| compound | symmetry | functional | result |
|---|---|---|---|
| Hf3GeB | Cmcm, orthorhombic | r²SCAN | N(E_F) including spin-orbit coupling 0.49 per eV per atom |
| PtCu2Zn6 | P-3m1, trigonal | r²SCAN | N(E_F) including spin-orbit coupling 0.19 per eV per atom; E_coh with spin-orbit coupling 2.60 eV/atom |
| Hf2ReRh | Fm-3m, cubic | r²SCAN | N(E_F) including spin-orbit coupling 0.20 per eV per atom |
| MgPd2Sb | Fm-3m, cubic | r²SCAN | N(E_F) including spin-orbit coupling 0.30 per eV per atom |
| Mg3WPd12 | P4/mmm, tetragonal | r²SCAN | N(E_F) including spin-orbit coupling 0.66 per eV per atom |
| MnPd14Sn | P4/mmm | r²SCAN | N(E_F) including spin-orbit coupling 1.00 per eV per atom |
| ordered LaIr2Sn0.5Ge1.5 | P-4m2, tetragonal | r²SCAN | N(E_F) including spin-orbit coupling 0.45 per eV per atom |
| Mg4Pt15Al | P4/mmm | r²SCAN | N(E_F) including spin-orbit coupling 0.91 per eV per atom; E_coh with spin-orbit coupling 5.00 eV/atom |
| V4WMo | F-43m | r²SCAN | N(E_F) including spin-orbit coupling 0.52 per eV per atom |
| Sc3Ir2Au | P4/mmm | r²SCAN | N(E_F) including spin-orbit coupling 0.33 per eV per atom |
| Rh5Pt | Cmmm, orthorhombic | r²SCAN | N(E_F) including spin-orbit coupling 1.36 per eV per atom; E_coh with spin-orbit coupling 5.26 eV/atom |
| TiWP | P-62m, hexagonal | r²SCAN | N(E_F) including spin-orbit coupling 0.32 per eV per atom; E_coh with spin-orbit coupling 6.02 eV/atom |
| Co3Pt | Cmmm, orthorhombic | r²SCAN | N(E_F) including spin-orbit coupling 0.75 per eV per atom; E_coh with spin-orbit coupling 4.78 eV/atom |
| Ba2Au2P | C2/m, monoclinic | r2SCAN+rVV10 | N(E_F) including spin-orbit coupling 0.47 per eV per atom |
| BaHfZnAs3 | P21/m, monoclinic | r2SCAN+rVV10 | N(E_F) including spin-orbit coupling 0.38 per eV per atom |
| AgAu6Zn2 | P-62m | r²SCAN | N(E_F) including spin-orbit coupling 0.26 per eV per atom |
| Pu2Ir3Zn | R-3m, rhombohedral | r²SCAN | N(E_F) including spin-orbit coupling 1.21 per eV per atom |
| Mg5Rh4Au | P4/mmm | r²SCAN | N(E_F) including spin-orbit coupling 0.38 per eV per atom |
| ErNiSn | Pnma, orthorhombic | r²SCAN | N(E_F) including spin-orbit coupling 0.50 per eV per atom |
| Mg7Au2In | I4/mmm, tetragonal | r²SCAN | N(E_F) including spin-orbit coupling 0.33 per eV per atom |
| YbRuIrSi2 | I-4m2, tetragonal | r²SCAN | N(E_F) including spin-orbit coupling 1.41 per eV per atom |
| A-site-ordered perovskite BiCu3Mn4O12 | - | r2SCAN+U | N(E_F) including spin-orbit coupling 0.16 per eV per atom |
| Hg3Tl6SeS2 | C2/m, monoclinic | r2SCAN+rVV10 | N(E_F) including spin-orbit coupling 0.20 per eV per atom |
| TiRhPdAu | Pmmm | r²SCAN | N(E_F) including spin-orbit coupling 0.18 per eV per atom |
| Pd4Au5 | Immm, orthorhombic | r²SCAN | N(E_F) including spin-orbit coupling 0.45 per eV per atom |
| HfNbMo2 | Fm-3m | r²SCAN | N(E_F) including spin-orbit coupling 1.14 per eV per atom |
| Pd12PtCu6 | R-3, rhombohedral | r²SCAN | N(E_F) including spin-orbit coupling 1.14 per eV per atom |
| α-Sn | Fd-3m | r²SCAN | N(E_F) including spin-orbit coupling 0.013 per eV per atom |
| Ca5Ir2 | C2/c, monoclinic | r²SCAN | N(E_F) including spin-orbit coupling 0.39 per eV per atom; E_coh with spin-orbit coupling 3.63 eV/atom |
| Gd2YMg3RhIr2 | Amm2, orthorhombic | r²SCAN | N(E_F) including spin-orbit coupling 0.48 per eV per atom |
| Fe2Rh9Ir | P4/mmm, tetragonal | r²SCAN | N(E_F) including spin-orbit coupling 0.98 per eV per atom; E_coh with spin-orbit coupling 5.31 eV/atom |
| SrAu3Al3 | P21/m | r²SCAN | N(E_F) including spin-orbit coupling 0.36 per eV per atom |